First-principles data

Yb3Ag2HgGe3 (space group Imm2) was studied in DFT (PBEsol), where its volume of the conventional unit cell (36 atoms) equals 734.5 Å³.
tetragonal BaFe2As2 (space group I4/mmm) was studied in DFT (PBEsol), where its cell volume (Z = 2) equals 188.0 Å³.
Within r2SCAN meta-GGA, orthorhombic Zr2GeSi3 (space group Pmmn, #59) is found to have a unit-cell volume of 205.4 Å³ and a number of formula units Z of 2.
tetragonal AlGe2Sb (space group I-42d, #122) was studied in HSE06 hybrid DFT, where its conventional cell volume (Z = 4) equals 423.4 Å³.
Within DFT (PBEsol), monoclinic HfSi2N4 (space group Cc, #9) is found to have a unit cell volume of 296.5 Å³ and a number of formula units Z of 4.
Within r2SCAN meta-GGA, ScZn12 (space group I4/mmm) is found to have a unit cell volume of 382.2 Å³, a number of formula units Z of 2 and a volume per atom of 14.70 Å³.
CoAl5 (space group R-3c) was studied in DFT-LDA, where its volume of the conventional unit cell (hexagonal axes) equals 497.7 Å³ and its number of atoms in the cell equals 36.
rhombohedral Ba2Zr7O16 (space group R-3, #148) was studied in DFT (PBEsol), where its unit-cell volume (hexagonal axes) equals 978.0 Å³, its number of atoms in the cell equals 75 and its volume per atom equals 13.04 Å³.
orthorhombic K3Ba3AsP2 (space group Imm2, #44) was studied in r²SCAN+rVV10, where its unit cell volume equals 671.4 Å³ and its number of formula units Z equals 2.
monoclinic Cs2LiCuCl4 (space group C2, #5) was studied in r2SCAN meta-GGA, where its cell volume (16 atoms) equals 473.3 Å³ and its volume per atom equals 29.58 Å³.
tetragonal TiTa (space group P4/nmm, #129) was studied in DFT (PBEsol), where its unit cell volume equals 68.53 Å³, its number of atoms in the cell equals 4 and its volume per atom equals 17.13 Å³.
Within MACE-MPA-0 (machine-learned potential), rock-salt ScP is found to have a cell volume (Z = 4) of 150.0 Å³.
Within HSE06 hybrid DFT, cubic SrLaAgIn (space group F-43m, #216) is found to have a conventional cell volume of 494.3 Å³ and a number of formula units Z of 4.
Within r²SCAN+U+rVV10, monoclinic RbLiMn2Cl6 (space group C2/c, #15) is found to have a unit-cell volume (40 atoms) of 1122 Å³.
Mg2GeO4 (space group Cmc21) was studied in rigid-ion Morse (force field), where its volume of the conventional unit cell (Z = 4) equals 269.6 Å³.
Within CHGNet 0.3.0+D3(BJ) (machine-learned potential), rhombohedral La4Ti3O12 (space group R-3, #148) is found to have a volume of the unit cell (hexagonal axes, 57 atoms) of 696.1 Å³ and a volume per atom of 12.21 Å³.
Within vdW-DF2, triclinic C18H12ClN3O3 (space group P-1, #2) is found to have a cell volume of 769.3 Å³ and a number of atoms in the cell of 74.
orthorhombic LuThGe2 (space group Cmcm, #63) was studied in r2SCAN meta-GGA, where its unit cell volume (Z = 4) equals 398.7 Å³ and its volume per atom equals 24.92 Å³.
cubic TiIr2Ge (space group Fm-3m, #225) was studied in DFT (PBEsol), where its unit cell volume (16 atoms) equals 231.9 Å³.
Within LAK, hexagonal PrNi5 (space group P6/mmm, #191) is found to have a cell volume V of 88.68 Å³ and a number of atoms in the cell of 6.
monoclinic SiC (space group C2/m, #12) was studied in TPSS, where its conventional cell volume equals 173.6 Å³, its number of atoms in the cell equals 16 and its volume per atom equals 10.85 Å³.
Li2YBiTe4 (space group P2/m) was studied in PET-OMAD-S (machine-learned potential), where its unit cell volume (8 atoms) equals 224.3 Å³ and its volume per atom equals 28.04 Å³.
Within r²SCAN+rVV10, cubic CsSrCl3 is found to have a conventional cell volume (Z = 1) of 177.8 Å³.
Sc2HfO5 (space group C2/c) was studied in r2SCAN meta-GGA, where its volume of the conventional unit cell (Z = 4) equals 394.2 Å³ and its volume per atom equals 12.32 Å³.